DFT results

Formula, Symmetry, Theory, Unit cell volume [Å³], Number of formula units Z
ScAl₃N₄, P4̄3m, PBE, 92.86, 1